At the DFT-r2SCAN level, YFeScCrN4 (C2/m, no. 12) shows a formation energy from the elements of -1.3 eV/atom.
At the DFT-HSE06 level, ZnAlSbSe (R3m, no. 160) shows a computed direct gap Eg,dir of 0.954 eV and a hole eff. mass (directional harmonic avg.) of 0.226 m0.
At the DFT-r2SCAN level, Cu3PtZn (C2/c, no. 15) shows a mean nearest-neighbour (NN) distance of copper for a coordination number of 12 of 2.617 angstrom.
According to r2SCAN+U and PBEsol+U, Ba5Mo2O10 (Cc, no. 9) (remark: signs depend on the cell's orientation) has a piezoelectric constant d31 of 1.7 pC/N, a piezoelectric constant d32 of 1.3 pC/N, a piezoelectric constant d33 of -0.9 pC/N and a piezoelectric constant d35 of -1.0 pC/N.
According to DFT-r2SCAN, Ca3Ni4Al2 (C2/m, no. 12) has a formation energy from the elements of -0.3 eV/atom.
According to rVV10, Sn2MoS2Se4 (P-3m1, no. 164) has a formation energy from the elements of -0.3 eV/atom.
According to DFT-r2SCAN, CaLa2Ru (P21/m, no. 11) has a C44 of 11.3 GPa, a C55 of 4.0 GPa, a C66 of 21.2 GPa, a C15 of 0.3 GPa, a C25 of 1.0 GPa and a C35 of 1.8 GPa.
According to DFT-r2SCAN, Ba2MgAl3Ge4 (P-4m2) (remark: metallic, and in good metals electrons carry most of the heat) has a bulk/shear modulus ratio of 1.94, a longitudinal speed of sound of 4.43 km/s, a transverse sound velocity of 2.45 km/s, an average speed of sound of 2.73 km/s, a Debye characteristic temperature of 284 K and a minimal lattice thermal conductivity (k_min) of 0.63 W/(m K).
According to Boltzmann equation in PET-MAD, on a structure that the potential relaxed and DFT didn't, ZnMoN2 (P63mc, no. 186) (temperature: 300) has a mean phonon thermal conductivity κph at 300 K from the Peierls-Boltzmann equation with a learned interatomic potential of 23.80 W/(m K), a κph at 300 K along the most thermally conductive direction, from the BTE using a machine learning potential (MLP) of 29.37 W/(m K), a LTC in the most thermally resistive direction at 300 K from the phonon Boltzmann equation with MLIP force constants of 12.65 W/(m K), an anisotropy factor κ_lat(max)/κ_lat(min) at T = 300 K from the BTE with MLIP force constants of 2.32, a κL,avg (300 K, isotopically pure, BTE, MLIP) of 26.31 W/(m K) and an avg. phonon linewidth/frequency (300 K, BTE, ML potential) of 0.88 %.
At the DFT-r2SCAN level, IrPd (Pmmn, no. 59) shows an interband imaginary permittivity ε″ at 0.5 eV of 162, an interband imaginary permittivity ε″ at 0.75 eV of 116, an interband imaginary permittivity ε″ at 1 eV of 109, an interband imaginary permittivity ε″ at 1.25 eV of 92, an interband imaginary permittivity ε″ at 1.5 eV of 57 and an interband imaginary permittivity ε″ at 2 eV of 33.
According to DFT-r2SCAN, Sc4SiSb (C2/c, no. 15) has a formation energy from the elements of -0.7 eV/atom.
According to r2SCAN+rVV10, K2Np2HfSe6 (C2/m, no. 12) has a computed minimum vertical gap between the valence and conduction bands of 0.83 eV and a computed SOC-corrected band gap of 0.36 eV.